Calculated properties

| Crystal | Space group | Theory | Lattice thermal conductivity along a at 300 K by the Boltzmann equation in HSE06 [W/(m K)] | Lattice thermal conductivity along b at 300 K by the Boltzmann equation in HSE06 [W/(m K)] | Lattice thermal conductivity along c at 300 K by the Boltzmann equation in HSE06 [W/(m K)] | Free path beyond which half of the heat is carried at 300 K by the Boltzmann equation in HSE06 [nm] | Mean lattice thermal conductivity with one isotope of each element at 300 K by the Boltzmann equation in HSE06 [W/(m K)] | Share of the heat-carrying phonons' scattering that is by four-phonon collisions at 300 K by the Boltzmann equation in HSE06 [%] |
|---|---|---|---|---|---|---|---|---|
| ScInO3 | R-3, #148 | hybrid DFT (HSE06) | 11.08 | 11.08 | 10.74 | 91.9 | 10.97 | 3.7 |
| Ca2Sn3O8 | C2/m, #12 | hybrid DFT (HSE06) | 7.87 | 11.17 | 12.60 | 65.2 | 10.42 | 3.1 |
| Y3InO6 | R-3, #148 | hybrid DFT (HSE06) | 12.00 | 12.00 | 11.32 | 95.1 | 11.78 | 2.4 |